Computed values

[DFT-PBEsol] intermetallic ScTiRuFe [F-43m]: lowest zone-centre optic mode frequency (negative when imaginary) = 192.1 cm^-1
[PET-MAD-S 1.6 (machine-learned potential)] BaPAs [P21/m]: volume = 27.7 Å3/atom